crystal; theory; E(⁴T_2) of Cr³⁺ [eV]; E(⁴T_1(F)) of Cr³⁺ [eV]
olivine LiScGeO4; NEVPT2; 1.83; 2.83